Computed values

At the r²SCAN level, barium titanate (space group P4bm, no. 100) shows a cell volume (Z = 4) of 259.8 Å³.
At the r²SCAN level, LaPtAg (space group Cmcm, no. 63) shows a cell volume (12 atoms) of 281.3 Å³.
According to HSE06, Nb3Co3Al2 (space group R32, no. 155) has a cell volume (hexagonal axes) of 334.3 Å³, a number of atoms in the cell of 24 and a volume per atom of 13.93 Å³.
According to PBEsol, CrB3 (space group R-3m, no. 166) has a cell volume (hexagonal axes, Z = 6) of 175.4 Å³.
At the PBEsol level, TiVO4 (space group I-4m2) shows a cell volume of 131.2 Å³ and a number of atoms in the cell of 12.
At the PET-OMat-S+D3(BJ) (machine-learned potential) level, Cd3Zn3SSe5 (space group P3m1, no. 156) shows a cell volume (12 atoms) of 300.3 Å³.
According to r²SCAN, Cu17S8 (space group P-1) has a cell volume of 385.2 Å³ and a number of atoms in the cell of 25.
At the r²SCAN+rVV10 level, Sr2LaInTe4 (space group P2/m, no. 10) shows a cell volume (8 atoms) of 291.8 Å³.